Within PET-OMAD-S (machine-learned potential), AsI₆InNa₂ (R3, rhombohedral) is found to have a unit cell volume (hexagonal axes, 30 atoms) of 1137 Å³ and a volume per atom of 37.90 Å³.
Within DFT-r2SCAN, Heusler Ga₂IrLi is found to have a unit cell volume of 219.5 Å³ and a number of atoms in the cell of 16.
Ge2SnS2Te (P-3m1) was studied in DFT-PBEsol, where its unit cell volume (6 atoms) equals 136.2 Å³.
C₂GaNb (P6₃mc, hexagonal) was studied in PET-OMat-S+D3(BJ) (machine-learned potential), where its unit cell volume (Z = 2) equals 108.1 Å³.
Within DFT-r2SCAN, Li₈O₆Ta (P1̄, triclinic) is found to have a unit cell volume of 129.5 Å³ and a number of atoms in the cell of 15.
Within DFT-PBEsol, Co₃Rh (P6̄m2, hexagonal) is found to have a unit cell volume (4 atoms) of 45.56 Å³.
Within r²SCAN+rVV10, BiNiTi (F4̄3m, cubic) is found to have a unit cell volume of 220.2 Å³, a number of formula units Z of 4 and a volume per atom of 18.35 Å³.
Mg₃Pb₃S₂Se₄ (P4mm, tetragonal) was studied in DFT-PBE, where its unit cell volume (Z = 1) equals 302.4 Å³.
Within PET-MAD-S 1.6 (machine-learned potential), Ge₃Mo₄W (I4/mcm, tetragonal) is found to have a unit cell volume of 482.0 Å³ and a number of formula units Z of 4.
Cd₈S₃SeTe₄ (C2, monoclinic) was studied in Stillinger-Weber (force field), where its unit cell volume equals 943.3 Å³, its number of atoms in the cell equals 32 and its volume per atom equals 29.48 Å³.
rhombohedral yttrium oxychloride was studied in r²SCAN+rVV10, where its unit cell volume (hexagonal axes, Z = 6) equals 345.8 Å³.
Within PET-MAD-S 1.6 (machine-learned potential), WRh7 (Fm-3m) is found to have a unit cell volume of 445.1 Å³ and a number of atoms in the cell of 32.
Within vdW-DF3-opt1, Y2Se3 (C2/c) is found to have a unit cell volume of 557.1 Å³ and a number of atoms in the cell of 20.
CsTaO3 (Pbcm) was studied in DFT-r2SCAN, where its unit cell volume equals 418.2 Å³ and its number of atoms in the cell equals 20.
Within PET-OMAD-S (machine-learned potential), AgCu₂ (P3̄m1, trigonal) is found to have a unit cell volume of 39.92 Å³, a number of formula units Z of 1 and a volume per atom of 13.31 Å³.
Within rev-vdW-DF2, Zr2Si3C4Ge (R3m) is found to have a unit cell volume (hexagonal axes) of 414.4 Å³ and a number of formula units Z of 3.